Zn$_{2}$SnO$_{4}$ (zinc orthostannate) (Pbam) / rigid-ion Morse (force field) / unit-cell volume (14 atoms) 159.0 Å³ / volume per atom 11.36 Å³
cubic Laves phase yttrium dialuminide / MACE-MPA-0 (machine-learned potential) / unit-cell volume (24 atoms) 488.9 Å³
PrMg3 (Fm-3m) / r2SCAN meta-GGA / unit-cell volume 409.1 Å³ / number of atoms in the cell 16
Mn2ZnPo4 (Fd-3m) / r2SCAN meta-GGA / unit-cell volume (56 atoms) 1697 Å³
Ni3Al (I4/mmm) / EAM (force field) / unit-cell volume (Z = 2) 87.04 Å³
In$_{2}$Ga$_{2}$PSb$_{3}$ (R3m) / MACE-MPA-0 (machine-learned potential) / unit-cell volume (hexagonal axes) 730.5 Å³ / number of atoms in the cell 24
double perovskite strontium yttrium tantalate / MACE-MPA-0 (machine-learned potential) / unit-cell volume (20 atoms) 290.4 Å³ / volume per atom 14.52 Å³
CoNi$_{7}$B$_{4}$ (Amm2) / DFT (PBEsol) / unit-cell volume 203.2 Å³ / number of atoms in the cell 24